ZrRuRhZn [Pmmm, #47] by DFT (r2SCAN) => E above hull 34 meV/atom, E_coh 5.33 eV atom⁻¹, density of states at the Fermi level 0.49 per eV per atom, bare Sommerfeld coefficient 4.60 mJ/(mol K²), theoretical density 9.85 g/cm^3
La2Au4ZnGe3 [P-4m2, #115] by DFT (r2SCAN) => E above hull 0.0 meV/atom, E_coh 4.14 eV atom⁻¹, density of states at the Fermi level 0.36 per eV per atom, bare Sommerfeld coefficient 8.5 mJ/(mol K²), theoretical density 10.77 g/cm^3, DFT+SOC formation energy -0.696 eV atom⁻¹